Computed values

With r²SCAN + SOC, we obtain for free carriers (electrons) in H7 K2 O9 P3 (space group P-1) a Seebeck coefficient at 600 K (doping 1e+18 per cm³) of -719 μV/K, a Seebeck coefficient at 600 K (doping 1e+19 per cm³) of -521 μV/K, a Seebeck coefficient at 600 K (doping 1e+20 per cm³) of -322 μV/K and a Seebeck coefficient at 600 K (doping 1e+21 per cm³) of -116 μV/K.
Calculations on p-type conduction in Ca2 N1 Sb1 Sr1 (space group P4/mmm) with r²SCAN + SOC (remark: The undoped crystal's own electrons and holes change the coefficient by 10 μV/K or more up to 10¹⁸ per cm³ at 600 K and up to 10¹⁹ at 900 K, and the second set's often at heavier doping and lower temperature too. Those values hang on the gap, and on giving electrons and holes the same relaxation time. r2SCAN usually makes a gap too narrow. HSE06 gives these bands a gap of 0.87 eV) yield a Seebeck coefficient at 600 K (doping 1e+18 per cm³) of 435 μV/K, a Seebeck coefficient at 600 K (doping 1e+19 per cm³) of 272 μV/K, a Seebeck coefficient at 600 K (doping 1e+20 per cm³) of 125 μV/K and a Seebeck coefficient at 600 K (doping 1e+21 per cm³) of 59 μV/K.
With HSE06 + SOC, we obtain for free carriers (electrons) in Al3 Ga1 N4 (space group Pm) a Seebeck coefficient at 600 K (doping 1e+18 per cm³) of -424 μV/K, a Seebeck coefficient at 600 K (doping 1e+19 per cm³) of -232 μV/K and a Seebeck coefficient at 600 K (doping 1e+20 per cm³) of -80 μV/K.
Calculations on p-type conduction in C2H6BiN9OS (space group P-1) with HSE06 + SOC yield a Seebeck coefficient at 600 K (doping 1e+18 per cm³) of 710 μV/K, a Seebeck coefficient at 600 K (doping 1e+19 per cm³) of 512 μV/K, a Seebeck coefficient at 600 K (doping 1e+20 per cm³) of 313 μV/K and a Seebeck coefficient at 600 K (doping 1e+21 per cm³) of 116 μV/K.